First-principles data

Crystal, Space group, Theory, Result
triclinic C16H12BrNO3, P-1, r²SCAN+rVV10, cell volume V 662.0 Å³; number of atoms in the cell 66
Cs8KYZr3Sb8, C2, r²SCAN, unit-cell volume (42 atoms) 1991 Å³
TiNbMo2, Imm2, GGA-PBE, conventional cell volume 131.5 Å³; number of atoms in the cell 8
rhombohedral HgGa4As4S, R3m, r²SCAN, conventional cell volume (hexagonal axes) 698.7 Å³; number of formula units Z 3; volume per atom 23.29 Å³
orthorhombic KLiAu2S2, Amm2, PBE+D3(BJ), cell volume V 282.1 Å³; number of formula units Z 2
orthorhombic Cs2Ba3(P2O7)2, P212121, MS2, volume of the unit cell (Z = 4) 1636 Å³
In3Al3P5Sb, Cm, HSE, unit cell volume (24 atoms) 583.9 Å³
orthorhombic Te6O11Br2, Cmcm, GGA-PBE, unit cell volume 1371 Å³; number of formula units Z 4; volume per atom 18.04 Å³
Ni6SbTe2, I4mm, GGA-PBEsol, unit cell volume (18 atoms) 266.2 Å³
tetragonal Y2CoIn8, P4/mmm, r²SCAN, unit cell volume 252.1 Å³; number of formula units Z 1; volume per atom 22.92 Å³
tetragonal YZr2Sn, P4/mmm, r²SCAN, volume of the unit cell 96.28 Å³; number of formula units Z 1
tetragonal K4NaCl5, I4/m, MACE-MPA-0 (machine-learned potential), volume of the unit cell 619.0 Å³; number of formula units Z 2; volume per atom 30.95 Å³
monoclinic Rh5In4Al, C2/m, r²SCAN+rVV10, cell volume V 313.6 Å³; number of formula units Z 2; volume per atom 15.68 Å³
willemite-II Si3N4, -, SevenNet-0+D3(BJ) (machine-learned potential), unit-cell volume (28 atoms) 267.7 Å³
orthorhombic InGa3As2Sb2, Amm2, r²SCAN, volume of the unit cell 436.0 Å³; number of formula units Z 2
orthorhombic Sr2AlGaGe2, Pmm2, r²SCAN, volume of the unit cell (6 atoms) 151.0 Å³
rhombohedral Zr3Te2Se, R32, optPBE-vdW, unit cell volume (hexagonal axes) 419.7 Å³; number of atoms in the cell 18; volume per atom 23.32 Å³
MgAl2Se3S, Cm, PET-OMat-S+D3(BJ) (machine-learned potential), conventional cell volume 330.8 Å³; number of formula units Z 2
tetragonal Ba3MgAg2, P4/mmm, GGA-PBEsol, volume of the unit cell (Z = 1) 206.1 Å³
rhombohedral AuAlTe2, R3m, GGA-PBE, unit cell volume (hexagonal axes) 389.7 Å³; number of formula units Z 3
hexagonal Cr2InB, P63/mmc, GGA-PBEsol, cell volume (Z = 2) 100.7 Å³
Pd7Ag6, R-3m, EAM (force field), "unit cell volume (hexagonal axes, Z = 3) 641.2 Å³"
Cs9K3B24O40Br4, R3m, PBE0, conventional cell volume (hexagonal axes) 3482 Å³; number of formula units Z 3; volume per atom 14.51 Å³
orthorhombic RbLiNp2Se4, Cmcm, r²SCAN+rVV10, volume of the conventional unit cell 906.9 Å³; number of formula units Z 4; volume per atom 28.34 Å³
hexagonal Zr3PdPtAuZn3, P-6, r²SCAN, unit cell volume (Z = 1) 158.0 Å³
cubic KLaFeBiO6, F-43m, PET-OMat-S (machine-learned potential), unit-cell volume 549.7 Å³; number of atoms in the cell 40
tetragonal Pt2Li3, I4/mmm, OFR2, cell volume V 143.4 Å³; number of atoms in the cell 10
SiGe, R3m, r²SCAN+rVV10, unit cell volume (hexagonal axes) 639.0 Å³; number of atoms in the cell 30; volume per atom 21.30 Å³
rhombohedral Ti7TaC4, R3m, GGA-PBEsol, "conventional cell volume (hexagonal axes, 36 atoms) 471.2 Å³"
rhombohedral BaPt, R-3m, GGA-PBEsol, "cell volume V (hexagonal axes, 12 atoms) 435.4 Å³"
tetragonal ZrTiN2, P4/mmm, optB88-vdW, volume of the unit cell 44.06 Å³; number of formula units Z 1
Ba5Pt2, C2/c, r²SCAN, unit cell volume 1153 Å³; number of atoms in the cell 28; volume per atom 41.19 Å³